NaInSe₂ (space group R3̄m, No. 166); GGA-PBEsol; lowest zone-center optical phonon frequency (negative if imaginary) 93.47 1/cm; κl,avg (300 K) 1.843 W/m-K; basal-plane (⊥ c) lattice thermal conductivity at T = 300 K 2.252 W/m-K; lattice thermal conductivity parallel to c (300 K) 1.026 W/m-K; isotropic average of the lattice thermal conductivity tensor at 300 K in the absence of isotopic disorder 1.852 W/m-K
ScInN₂ (space group P4/mmm, No. 123); GGA-PBEsol; lowest zone-center optical phonon frequency (negative if imaginary) 150.7 1/cm
cubic Cs₂AgSbCl₆; GGA-PBEsol; lowest zone-center optical phonon frequency (negative if imaginary) 18.58 1/cm
IrRhCu₆ (space group P6̄m2, No. 187); MACE-MPA-0 (machine-learned potential); lowest zone-center optical phonon frequency (negative if imaginary) 68.18 1/cm